| Formula | Symmetry | Case | Theory | Band gap used in the calculation (HSE06 with spin-orbit coupling) [eV] |
|---|---|---|---|---|
| trigonal Mg$_6$As$_3$P | P$\bar{3}$m1, No. 164 | temperature: 900, bands: hse06, carriers: electrons, doping: 19 | r²SCAN's bands fitted to HSE06's (with spin-orbit coupling) | 1.59 |